Computed values

formula  space group  case  theory  remark  result
ScHfPd2Al4 intermetallic  Amm2  -  r²SCAN  -  ρλ product along the least favorable axis 101 ×10⁻¹⁶ Ω m²
VFe2Al5 intermetallic  I4/mmm  -  r²SCAN  metallic, and in good metals electrons carry most of the heat  B/G ratio 1.57; longitudinal sound velocity v_L 7.37 km s⁻¹; transverse sound velocity 4.32 km s⁻¹; Debye velocity 4.79 km s⁻¹; Debye temperature (Θ_D) 598 K; minimum lattice contribution to the thermal conductivity 1.6 W/(m·K)
C10H10O2  P-1  -  r²SCAN  -  electronic band gap at the r2SCAN level without SOC 2.39 eV
NbFe4Al intermetallic  F-43m  -  r²SCAN  metallic, and in good metals electrons carry most of the heat  B/G ratio 1.60; longitudinal sound velocity v_L 6.20 km s⁻¹; transverse sound velocity 3.62 km s⁻¹; Debye velocity 4.02 km s⁻¹; Debye temperature (Θ_D) 508 K; minimum lattice contribution to the thermal conductivity 1.3 W/(m·K)
SrCaTe2 (strontium calcium telluride)  R-3m  (21-34)-oriented surface, top layer SrCaTe2, then SrCaTe2, from the bulk band edges  HSE  -  conduction band minimum below the vacuum level 2.5 eV
KNaLa2V2O8  P4/nmm  -  HSE  -  calculated bandgap 2.8 eV
VMnCoSi (vanadium manganese cobalt silicide)  F-43m  -  r²SCAN  metallic, and in good metals electrons carry most of the heat  B/G ratio 1.84; longitudinal sound velocity v_L 7.37 km s⁻¹; transverse sound velocity 4.14 km s⁻¹; Debye velocity 4.61 km s⁻¹; Debye temperature (Θ_D) 615 K; minimum lattice contribution to the thermal conductivity 1.8 W/(m·K)
Tl2NiAs2O6  P-1  -  r2SCAN+U+rVV10  -  heat of formation -1.1 eV per atom
MgZnO2 (magnesium zinc oxide)  R-3m  Al-on-Zn substitution  r2SCAN with HSE06 band edges  -  (+1/0) charge transition level below the CBM 0.02 eV
In0.0625Al0.5625Ga0.375N/InxAl1−xN (x = 0.125) heterostructure on AlN(0001)  -  -  HSE06 + spin-orbit coupling  this method failed a lab check: barrier for holes  valence band offset (In0.0625Al0.5625Ga0.375N relative to In0.125Al0.875N) 0.295 eV
Ga2SiTe  I-42d  O at an interstitial site  r2SCAN+rVV10  -  volume occupied by a single inserted O atom 14.1 Å^3; O-induced change in net cell magnetic moment (one atom added) 0.00 μB
SrCaAuAl intermetallic  Amm2  -  r²SCAN  -  theoretical density 4.984 g/cm^3; average nearest-neighbor distance 2.900 angstrom; unit-cell parameter a 4.550 angstrom; unit-cell edge length b 4.430 angstrom; c 11.63 angstrom; avg. NN distance at the Al site (2 neighbors) 2.601 angstrom